1. orthorhombic AlIrO<sub>4</sub> (110) (Cmmm, orthorhombic), terminated by O over Ir: r²SCAN vacuum work function 5.88 eV
2. β-K2SO4-type Ba<sub>2</sub>SiO<sub>4</sub>, Sc<sub>Ba</sub> defect (20-fold site), substitution level 1/8: HSE06 (remark: doubtful: it includes the strain energy of another functional's geometry) substitutional energy 1.75 eV